r2SCAN+rVV10 predicts that tetragonal LiNi2Sb2Sc (P-4m2) has a total magnetic moment per formula unit of 0.00 μB.

r2SCAN predicts that hexagonal BaNiP (P63/mmc) has a magnetic moment of 0.00 μB per formula unit.

HSE06 gives trigonal AgO6TaTe (P312) a magnetic moment per formula unit of 0.00 μB.

r2SCAN+U gives monoclinic O6P2V (C2/c) a net magnetic moment per formula unit of 0.00 μB.

vdW-DF-cx predicts that triclinic Br6Cl2PtSn (P1) has a magnetic moment of 0.00 μB/formula unit.

r2SCAN+rVV10 gives rhombohedral Se3Si4 (R-3) a net moment of 0.00 μB per formula unit.

r2SCAN predicts that rhombohedral Cs3Pd3Tl4 (R-3m) has a net magnetic moment of 0.00 μB/formula unit.

r2SCAN predicts that hexagonal Fe2LaNi3 (P6/mmm) has a net moment per formula unit of 7.13 μB.

r2SCAN predicts that orthorhombic CoFe5Ga2 (Pbam) has a total spin moment of 14.28 μB per formula unit.

PW91 gives trigonal CoCuPd (P-3m1) (remark: another spin order may be lower) a total magnetic moment of 1.89 μB/formula unit.

r2SCAN+U gives Li4CuMn3(PO4)4 (Pm) a total magnetic moment of 4.00 μB/formula unit.

r2SCAN predicts that trigonal S6Ta2Ti (P-31m) has a magnetic moment per formula unit of 0.00 μB.

r2SCAN predicts that triclinic Cu3O3Sr (P1) has a net moment of 0.00 μB per formula unit.

PBEsol predicts that rhombohedral FeIr2NiTi4 (R-3m) has a net magnetic moment of 0.27 μB/formula unit.

r2SCAN+rVV10 predicts that monoclinic Br2Se2Sn3 (C2/m) has a total magnetic moment per formula unit of 0.00 μB.

r2SCAN+rVV10 predicts that VSbP (Cm) has a net moment of 0.00 μB/formula unit.